Calculated properties

cubic WZr<sub>3</sub> in Pm-3n / PET-MAD-S 1.6 (machine-learned potential) / cell volume: 168.3 Å³ / number of formula units Z: 2